First-principles data

We ran r²SCAN on V2TiN in P4/nmm and found that its formation energy is -1.00 eV per atom.